{"compound": "TiAl2Si", "space_group": "I4/mmm", "method": "r2SCAN meta-GGA", "shear modulus [GPa]": 93, "Young's modulus [GPa]": 223}
{"compound": "CuCd2GaSe4", "space_group": "I-42m", "method": "r2SCAN meta-GGA", "shear modulus [GPa]": 21, "Young's modulus [GPa]": 56}
{"compound": "Fe4Os", "space_group": "Fmmm", "method": "r2SCAN meta-GGA", "shear modulus [GPa]": 62, "Young's modulus [GPa]": 170}
{"compound": "CaYMgIn", "space_group": "F-43m", "method": "r2SCAN meta-GGA", "shear modulus [GPa]": 29.2, "Young's modulus [GPa]": 71.5, "Poisson ratio": 0.23, "density [g/cm³]": 4.03, "hydrostatic bulk modulus [GPa]": 43.5, "universal anisotropy index": 1.8}
{"compound": "Fe4Co8GaSi3", "space_group": "R-3m", "method": "r2SCAN meta-GGA", "shear modulus [GPa]": 120, "Young's modulus [GPa]": 306, "Poisson ratio": 0.28, "density [g/cm³]": 7.96, "hydrostatic bulk modulus [GPa]": 228, "universal anisotropy index": 0.60}
{"compound": "dicesium pentasulfide", "space_group": "P212121", "method": "r²SCAN+rVV10", "shear modulus [GPa]": 6.4, "Young's modulus [GPa]": 16.6, "Poisson ratio": 0.31, "density [g/cm³]": 3.24, "hydrostatic bulk modulus [GPa]": 14.1, "universal anisotropy index": 0.72, "observed": "density 3.15 g/cm³ (orthorhombic)"}
{"compound": "C5H3AgO3", "space_group": "P21/c", "method": "r²SCAN+rVV10", "shear modulus [GPa]": 7.9, "Young's modulus [GPa]": 21.1, "Poisson ratio": 0.34, "density [g/cm³]": 2.95, "hydrostatic bulk modulus [GPa]": 20.6, "universal anisotropy index": 5.0}
{"compound": "Ti2GeH", "space_group": "I4/mcm", "method": "r2SCAN meta-GGA", "shear modulus [GPa]": 105, "Young's modulus [GPa]": 255}
{"compound": "V2InC", "space_group": "P63/mmc", "method": "DFT (PBEsol)", "shear modulus [GPa]": 114, "Young's modulus [GPa]": 281}
{"compound": "Ta2Nb", "space_group": "I4/mmm", "method": "r2SCAN meta-GGA", "shear modulus [GPa]": 55.2, "Young's modulus [GPa]": 151, "Poisson ratio": 0.37, "density [g/cm³]": 14, "hydrostatic bulk modulus [GPa]": 193, "universal anisotropy index": 0.01}
{"compound": "Ca2NiIr3", "space_group": "R-3m", "method": "r2SCAN meta-GGA", "shear modulus [GPa]": 67.3, "Young's modulus [GPa]": 177, "Poisson ratio": 0.32, "density [g/cm³]": 11.6, "hydrostatic bulk modulus [GPa]": 159, "universal anisotropy index": 0.26}
{"compound": "ZnNi4O5", "space_group": "C2/m", "method": "r²SCAN+U", "shear modulus [GPa]": 100, "Young's modulus [GPa]": 258}
{"compound": "La3Ru8B6", "space_group": "Fmmm", "method": "r2SCAN meta-GGA", "shear modulus [GPa]": 74, "Young's modulus [GPa]": 197}
{"compound": "Y8Si5As", "space_group": "I-4", "method": "r2SCAN meta-GGA", "shear modulus [GPa]": 44.6, "Young's modulus [GPa]": 111, "Poisson ratio": 0.25, "density [g/cm³]": 4.55, "hydrostatic bulk modulus [GPa]": 73.8, "universal anisotropy index": 0.25}
{"compound": "La2MgIn2", "space_group": "C2/m", "method": "r2SCAN meta-GGA", "shear modulus [GPa]": 27.3, "Young's modulus [GPa]": 68.9, "Poisson ratio": 0.26, "density [g/cm³]": 5.82, "hydrostatic bulk modulus [GPa]": 47.8, "universal anisotropy index": 0.54}
{"compound": "La2FeSi2", "space_group": "C2/m", "method": "r2SCAN meta-GGA", "shear modulus [GPa]": 38.1, "Young's modulus [GPa]": 95.1, "Poisson ratio": 0.25, "density [g/cm³]": 5.64, "hydrostatic bulk modulus [GPa]": 62.3, "universal anisotropy index": 0.44}
{"compound": "Sr2Hf3S8", "space_group": "C2/m", "method": "r²SCAN+rVV10", "shear modulus [GPa]": 20.9, "Young's modulus [GPa]": 56.1, "Poisson ratio": 0.34, "density [g/cm³]": 4.90, "hydrostatic bulk modulus [GPa]": 57.8, "universal anisotropy index": 1.9}
{"compound": "Y3ScMg", "space_group": "C2/m", "method": "r2SCAN meta-GGA", "shear modulus [GPa]": 25.5, "Young's modulus [GPa]": 63.8, "Poisson ratio": 0.25, "density [g/cm³]": 3.74, "hydrostatic bulk modulus [GPa]": 42.8, "universal anisotropy index": 0.16}
{"compound": "Sr2GdO4", "space_group": "Pbam", "method": "r2SCAN meta-GGA", "shear modulus [GPa]": 43.8, "Young's modulus [GPa]": 114, "Poisson ratio": 0.31, "density [g/cm³]": 5.85, "hydrostatic bulk modulus [GPa]": 95.9, "universal anisotropy index": 0.39}
{"compound": "Sc5Rh4Au", "space_group": "P4/mmm", "method": "r2SCAN meta-GGA", "shear modulus [GPa]": 56.1, "Young's modulus [GPa]": 149, "Poisson ratio": 0.32, "density [g/cm³]": 8.08, "hydrostatic bulk modulus [GPa]": 142, "universal anisotropy index": 0.06}
{"compound": "C2H4O", "space_group": "P21/c", "method": "r²SCAN+rVV10", "shear modulus [GPa]": 6.3, "Young's modulus [GPa]": 16.0, "Poisson ratio": 0.28, "density [g/cm³]": 1.27, "hydrostatic bulk modulus [GPa]": 12.0, "universal anisotropy index": 0.65}
{"compound": "V5MoAl2", "space_group": "I4/mmm", "method": "r2SCAN meta-GGA", "shear modulus [GPa]": 99.9, "Young's modulus [GPa]": 246, "Poisson ratio": 0.23, "density [g/cm³]": 5.88, "hydrostatic bulk modulus [GPa]": 153, "universal anisotropy index": 0.15}
{"compound": "ordered Rb0.5K0.5S", "space_group": "P-62m", "method": "r²SCAN+rVV10", "shear modulus [GPa]": 8, "Young's modulus [GPa]": 21}
{"compound": "YGa6Sb3Se6", "space_group": "P63mc", "method": "r²SCAN+rVV10", "shear modulus [GPa]": 25, "Young's modulus [GPa]": 62}
{"compound": "KVHSe2O7", "space_group": "P21/m", "method": "r²SCAN+U", "shear modulus [GPa]": 22.5, "Young's modulus [GPa]": 56.2, "Poisson ratio": 0.25, "density [g/cm³]": 3.60, "hydrostatic bulk modulus [GPa]": 27.8, "universal anisotropy index": 3.6}
{"compound": "RuOs", "space_group": "P-6m2", "method": "r2SCAN meta-GGA", "shear modulus [GPa]": 242, "Young's modulus [GPa]": 602}
{"compound": "Fe2Ir3", "space_group": "R-3m", "method": "r2SCAN meta-GGA", "shear modulus [GPa]": 142, "Young's modulus [GPa]": 362, "Poisson ratio": 0.28, "density [g/cm³]": 16.9, "hydrostatic bulk modulus [GPa]": 275, "universal anisotropy index": 0.56}
{"compound": "Sr2Pd3P3", "space_group": "Immm", "method": "r2SCAN meta-GGA", "shear modulus [GPa]": 48.5, "Young's modulus [GPa]": 125, "Poisson ratio": 0.29, "density [g/cm³]": 6.37, "hydrostatic bulk modulus [GPa]": 98.4, "universal anisotropy index": 0.09}
{"compound": "LaSn2", "space_group": "Cmcm", "method": "r2SCAN meta-GGA", "shear modulus [GPa]": 25.9, "Young's modulus [GPa]": 66.3, "Poisson ratio": 0.28, "density [g/cm³]": 6.88, "hydrostatic bulk modulus [GPa]": 44.9, "universal anisotropy index": 3.0}
{"compound": "PdAg4Sn", "space_group": "C2/m", "method": "r2SCAN meta-GGA", "shear modulus [GPa]": 23.0, "Young's modulus [GPa]": 64.3, "Poisson ratio": 0.40, "density [g/cm³]": 10.3, "hydrostatic bulk modulus [GPa]": 106, "universal anisotropy index": 5.0}
{"compound": "ZrAgAu", "space_group": "Imm2", "method": "r2SCAN meta-GGA", "shear modulus [GPa]": 40.1, "Young's modulus [GPa]": 110, "Poisson ratio": 0.37, "density [g/cm³]": 11.7, "hydrostatic bulk modulus [GPa]": 133, "universal anisotropy index": 5.7}
{"compound": "ScIrPtIn", "space_group": "I-4m2", "method": "r2SCAN meta-GGA", "shear modulus [GPa]": 83.4, "Young's modulus [GPa]": 216, "Poisson ratio": 0.30, "density [g/cm³]": 13.5, "hydrostatic bulk modulus [GPa]": 178, "universal anisotropy index": 0.35}